Cd3HgSTe3 (space group R3m)
functional: LDA
cell volume V (hexagonal axes, 24 atoms): 739.1 Å³
volume per atom: 30.80 Å³

As2Ga3InSb2 (space group R3m)
functional: WC
cell volume V (hexagonal axes): 662.7 Å³
number of formula units Z: 3

BaCaBiF (space group P4/nmm)
functional: LDA
cell volume V: 226.7 Å³
number of atoms in the cell: 8
volume per atom: 28.33 Å³

CdHg5O6 (space group P-1)
functional: SevenNet-0+D3(BJ) (machine-learned potential)
cell volume V (12 atoms): 192.1 Å³
volume per atom: 16.01 Å³

Ca6La6ScGa6Al6Hf6SbO48 (space group R-3)
functional: r2SCANh
cell volume V (hexagonal axes): 3089 Å³
number of atoms in the cell: 240

Bi2NiSc6 (space group P-62m)
functional: r2SCAN
cell volume V (Z = 1): 205.8 Å³

Z phase (CrNNb)
functional: HSE06
cell volume V: 65.24 Å³
number of formula units Z: 2

MnPb4Rh2 (space group P4/mmm)
functional: r2SCAN
remark: not the ground state
cell volume V: 153.0 Å³
number of atoms in the cell: 7

CdCu3O8SiSn (space group R3m)
functional: PBEsol
cell volume V (hexagonal axes): 470.3 Å³
number of formula units Z: 3
volume per atom: 11.20 Å³

Mo2O8Zr (space group C2/m)
functional: PET-MAD-S 1.6+D3(BJ) (machine-learned potential)
cell volume V (Z = 2): 321.3 Å³

Tl2AgBS3 (space group R3)
functional: r2SCAN+rVV10
cell volume V (hexagonal axes): 551.9 Å³
number of atoms in the cell: 21
volume per atom: 26.28 Å³

PrN (space group P63mc)
functional: r2SCAN
cell volume V (4 atoms): 82.76 Å³

As8O18Th (space group C2/c)
functional: r2SCAN
cell volume V (108 atoms): 1657 Å³

AlSbSe (space group Cm)
functional: rev-vdW-DF2
cell volume V (Z = 4): 354.5 Å³
volume per atom: 29.54 Å³

ordered Ga0.5Al0.5As (space group P3m1)
functional: revPBE
cell volume V: 96.87 Å³
number of atoms in the cell: 4

VNi2Rh (space group I4/mmm)
functional: r2SCAN
cell volume V: 94.56 Å³
number of atoms in the cell: 8